First-principles data

| Formula | Symmetry | Method | Result |
|---|---|---|---|
| Sr₃O₂Cl₂ | C2/m, No. 12 | r²SCAN+rVV10 | energy above hull (E_hull) 88 meV per atom; cohesion energy 4.96 eV per atom; calculated density 3.59 g/cc |
| HgBaF₆ | R3̄m, No. 166 | r2SCAN meta-GGA | energy above hull (E_hull) 0.0 meV per atom; cohesion energy 3.22 eV per atom; calculated density 6.03 g/cc; formation energy with SOC -2.260 eV per atom |
| V₆Mg₂Cu₈BaO₂₆ | Pm, No. 6 | r2SCAN meta-GGA | energy above hull (E_hull) 19 meV per atom; cohesion energy 5.21 eV per atom; calculated density 4.46 g/cc |
| LuP₃O₉ (lutetium metaphosphate) | Cc, No. 9 | r2SCAN meta-GGA | energy above hull (E_hull) 11 meV per atom; cohesion energy 5.79 eV per atom; calculated density 3.69 g/cc |